Computed values

Calculations on monoclinic PtRuLa3 (P21/c) with DFT (r2SCAN) yield a cell volume V (Z = 4) of 565.2 Å³ and a volume per atom of 28.26 Å³. Calculations on Cs3KAuCl3 (P4/mmm) with BEEF-vdW yield a cell volume (8 atoms) of 359.8 Å³ and a volume per atom of 44.98 Å³. Calculations on tetragonal TiSnSr2O6 (P4/mmm) with rigid-ion Morse (force field) yield a unit-cell volume of 127.8 Å³ and a number of atoms in the cell of 10. With r2SCAN+rVV10, we obtain for trigonal InBiTe (P-3m1) a unit cell volume of 218.7 Å³ and a number of formula units Z of 2. With DFT (r2SCAN), we obtain for hexagonal GaCs3Te3 (P63/m) a volume of the unit cell of 788.2 Å³, a number of formula units Z of 2 and a volume per atom of 56.30 Å³. With revTPSS, we obtain for cubic CoBe (Pm-3m) a unit cell volume of 16.91 Å³, a number of atoms in the cell of 2 and a volume per atom of 8.456 Å³. Calculations on orthorhombic MoCaO3 (Pnma) with r2SCAN+U yield a volume of the unit cell of 239.8 Å³ and a number of atoms in the cell of 20. Calculations on monoclinic SnSSe (C2/m) with PBE+D3(BJ) yield a volume of the unit cell of 288.7 Å³ and a number of atoms in the cell of 12. Calculations on Ca6Pb2N (Fm-3m) with DFT (r2SCAN) yield a unit cell volume of 988.2 Å³ and a number of atoms in the cell of 36. With GFN1-xTB (tight binding), we obtain for monoclinic Sn5Ge11 (Pm) a volume of the conventional unit cell of 429.1 Å³ and a number of atoms in the cell of 16. With r2SCAN+U+rVV10, we obtain for triclinic LiFeAsO5H (P-1) a cell volume of 185.0 Å³, a number of atoms in the cell of 18 and a volume per atom of 10.28 Å³. With PBE+D3(BJ), we obtain for 1T-TaS2 a conventional cell volume (Z = 1) of 55.43 Å³. With r2SCAN+rVV10, we obtain for tetragonal InAuCs2Br6 (I4/mmm) a volume of the unit cell of 680.0 Å³ and a number of formula units Z of 2. With mBEEF, we obtain for trigonal AgAcTeO6 (P312) a cell volume V (Z = 1) of 135.2 Å³. Calculations on monoclinic Sc4SiGe3 (Cm) with SevenNet-l3i5 (machine-learned potential) yield a unit cell volume of 305.1 Å³ and a number of formula units Z of 2. With DFT (r2SCAN), we obtain for monoclinic W4Sr7O19 (C2) a unit-cell volume of 795.0 Å³ and a number of atoms in the cell of 60.